Calculations on AuBi₂F₁₂ [No. 2] with r2SCAN+rVV10 yield a mean-field transition temperature T_MF of 30 K and a Weiss temperature θ_W of -22 K.
With DFT-r2SCAN, we obtain for Zn₃Y₃Ge [No. 44] a mean-field transition temperature T_MF of 156 K and a Weiss temperature θ_W of 151 K.